{"compound": "paralaurionite (ClHOPb)", "method": "rev-vdW-DF2", "net magnetization [Bohr magnetons per atom]": 0.0}
{"compound": "ordered PbI0.5Br2.5", "space_group": "Pc", "method": "r2SCAN+rVV10", "volume per atom [Å3/atom]": 33}
{"compound": "MgSSeZn", "space_group": "P3m1", "system": "-0.5% (0001) biaxial strain", "method": "PBEsol", "strain along the (0001) plane normal [%]": 0.365}
{"compound": "Li5Ni3O8", "space_group": "P2/c", "method": "r2SCAN", "mass density [g cm⁻³]": 4.40, "energy above the convex hull of competing phases [meV per atom]": 9, "crystal binding energy relative to isolated atoms [eV per atom]": 4.42}